Simulation summary

At the DFT-r2SCAN level, In₁₀SnS₁₄ (Pm) shows a net spin moment of 0.00 μB per atom.
According to DFT-HSE06, a Cl substitutional on O (ClO) in huntite (CaMg₃(CO₃)₄) (site 9e at 0.86 0 0.5) has a (+/0) level relative to the valence band maximum of 4.50 eV, a (+/0) level's depth below the conduction band minimum of 2.54 eV, a (0/-) level relative to the valence band maximum of 4.60 eV and a (0/-) level's depth below the conduction band minimum of 2.44 eV.
According to DFT-r2SCAN, La₂Si₂O₇ (C2/m) has a Si–O nearest-neighbor distance of 1.62 Å and a La–O nearest-neighbor distance of 2.41 Å.
According to DFT-r2SCAN, TaMo3Fe8 (P3m1) has a fractional change in magnetic moment per fractional change in volume of 0.92 and a bulk modulus −V(∂P/∂V) of 203 GPa.
According to mBJ, NaSeO2F (P21/m) has a m_e* of 2.96 mₑ.
According to HSE06+BSE, MgYScHfO₆ (R3) (-2.4% biaxial strain in the (0001) plane) has an electron–hole binding energy of the lowest direct excitonic state of 0.955 eV, an energy of the lowest optically active exciton of 5.505 eV and a n(589 nm) with excitonic effects of 2.081.
According to r2SCAN with HSE06 band edges, Zr₆FeAl₂ on GaN(0001) (remark: this method failed its lab check) has a Schottky barrier Φ_n of 0.99 eV and a Schottky barrier Φ_p of 2.16 eV.
At the DFT-r2SCAN level, YScCu₃ (Cmcm) shows a shear modulus of 21.4 GPa, a Young's modulus of elasticity of 59.3 GPa, a Poisson's ratio (μ) of 0.39, a D_calc of 5.99 g/cc, a bulk modulus −V(∂P/∂V) of 85.2 GPa and a Ranganathan–Ostoja-Starzewski anisotropy index of 0.41.
At the DD-RSH-CAM level, Rb2HfF4Cl2 (C2/m) shows a computed band-gap energy of 10.13 eV.
At the DFT-HSE06 level, CoSi (Pnma) (+1.2% biaxial strain in the (001) plane) shows a density of states within about 0.2 eV of the Fermi energy of 0.218 states/eV per atom, an E(ε) − E(0) of 3.973 meV/atom and an avg. in-plane stress (+ = tension) of 4.647 GPa.
At the DFT-HSE06 level, a Li substitutional on Zr (LiZr) in tetragonal ZrO₂ (remark: further charges may be stable) shows a (2+/-) level relative to the valence band maximum of 1.27 eV, a (2+/-) level's depth below the conduction band minimum of 4.46 eV, a (-/3-) level relative to the valence band maximum of 1.81 eV and a (-/3-) level's depth below the conduction band minimum of 3.92 eV.
According to DFT-PBEsol, CoNi₂IrAl₄ (Pmmm) has a ΔH_f of -0.71 eV per atom.
At the DFT-r2SCAN level, ZrCoZn (Imma) shows a lowest zone-centre optic mode frequency (negative when imaginary) of 33.88 cm^-1.
At the DFT (LDA) level, the (110) surface of Mg₂NiCu (Fm3̄m) (4.3 Å film) shows a surface formation energy of 1.39 J/m^2.
At the DFT-r2SCAN level, BaLu₂S₄ (Pnma) shows a compression modulus of 68 GPa.
According to SevenNet-0 (machine-learned potential), MgIn₃Ga₂O₈ (Imm2) has a shear sound speed (polycrystalline) of 2.669 km s⁻¹ and an elastic-constant Debye temperature T_D of 382.2 K.